Simulation summary

TiFeIr6 (space group P-6m2) / SevenNet-0 (machine-learned potential) (remark: not the ground state) / unit cell volume: 113.2 Å³ / number of atoms in the cell: 8
LaB₆ (space group No. 221) / DFT (r2SCAN) / unit cell volume (7 atoms): 71.59 Å³
C₂₄H₂₀Si (space group No. 114) / r²SCAN+D3(BJ)-ATM / unit cell volume (90 atoms): 864.6 Å³ / volume per atom: 9.606 Å³
Ir₄Rh₁₅Fe (space group No. 123) / DFT (r2SCAN) / unit cell volume: 275.2 Å³ / number of atoms in the cell: 20
Ga2AlBP4 (space group R3m) / DFT (PBEsol) / unit cell volume (hexagonal axes, Z = 3): 432.3 Å³
TiN₂ (space group No. 58) / DFT (r2SCAN) / unit cell volume (6 atoms): 57.64 Å³
Bi₂GeMoO₈ (space group No. 11) / DFT (r2SCAN) / unit cell volume: 379.9 Å³ / number of formula units Z: 2
HfTi2NbN4 (space group C2/m) / PET-OMat-S (machine-learned potential) / unit cell volume (Z = 2): 168.4 Å³ / volume per atom: 10.53 Å³
Bi₂Ni₂Zr₂KSb (space group No. 156) / DFT (r2SCAN) / unit cell volume (8 atoms): 200.8 Å³
MgGeSb₂ (space group No. 166) / r²SCAN+D3(BJ) / unit cell volume (hexagonal axes, 12 atoms): 292.6 Å³
Cu₃BeO₄ (space group No. 8) / DFT (PBE) / unit cell volume: 163.2 Å³ / number of formula units Z: 2
SnSc₂Se₃S (space group No. 8) / DFT (PBEsol) / unit cell volume (14 atoms): 351.2 Å³
ScSiSe3 (space group R-3) / r²SCAN+D3(BJ) / unit cell volume (hexagonal axes): 725.4 Å³ / number of formula units Z: 6
LiH₃As₂O₇ (space group No. 12) / DFT (r2SCAN) / unit cell volume: 533.5 Å³ / number of atoms in the cell: 52
beta-Y₂Si₂O₇ (space group No. 12) / DFT (PBE) / unit cell volume (22 atoms): 293.6 Å³
CaGe (space group No. 63) / DFT (r2SCAN) / unit cell volume (8 atoms): 196.6 Å³ / volume per atom: 24.58 Å³
Sc3Te2Se2 (space group C2/m) / DFT (r2SCAN) / unit cell volume: 356.2 Å³ / number of atoms in the cell: 14
Zr₂Pb₃O₇ (space group No. 139) / DFT (PBEsol) / unit cell volume: 358.1 Å³ / number of atoms in the cell: 24
TlGaSeTe (space group Fmmm) / DFT (PBEsol) / unit cell volume (32 atoms): 883.9 Å³ / volume per atom: 27.62 Å³
Al₂LuY (space group No. 123) / DFT (PBEsol) / unit cell volume: 87.00 Å³ / number of atoms in the cell: 4
Ru₂BaGe₂ (space group No. 139) / r²SCANh / unit cell volume: 212.0 Å³ / number of atoms in the cell: 10
Cs2ThF6 (space group P-3) / DFT (PBEsol) / unit cell volume: 194.8 Å³ / number of formula units Z: 1 / volume per atom: 21.65 Å³
ordered PbSe₀.₅Te₀.₅ (space group No. 129) / SOGGA / unit cell volume (8 atoms): 244.1 Å³
TiHf₂SiO₈ (space group No. 44) / DFT (PBEsol) / unit cell volume: 258.0 Å³ / number of atoms in the cell: 24
ZnI₂ (space group No. 164) / PET-MAD-S 1.6+D3(BJ) (machine-learned potential) / unit cell volume: 94.57 Å³ / number of formula units Z: 1
NiRuTa₂Si₂ (space group No. 160) / r²SCAN+rVV10 / unit cell volume (hexagonal axes): 285.4 Å³ / number of formula units Z: 3
WV₂Se₄S₂ (space group No. 156) / r²SCAN+rVV10 / unit cell volume: 181.9 Å³ / number of formula units Z: 1
Ca3SbBrCl2 (space group P4/mmm) / DFT (PBEsol) / unit cell volume (7 atoms): 209.6 Å³
WYN₃ (space group No. 63) / DFT (PBEsol) / unit cell volume: 267.0 Å³ / number of atoms in the cell: 20
Th₃N₄ (space group No. 166) / PET-OMATPES (a learned potential that was trained on r²SCAN), at its own relaxed structure and not DFT's / unit cell volume (hexagonal axes): 357.4 Å³ / number of formula units Z: 3 / volume per atom: 17.02 Å³
Co₁₂Ir₃RuNb₈ (space group No. 166) / DFT (PBEsol) / unit cell volume (hexagonal axes, Z = 3): 939.9 Å³
MgGe2TeO6 (space group Fm-3m) / DFT (r2SCAN) / unit cell volume (Z = 4): 471.2 Å³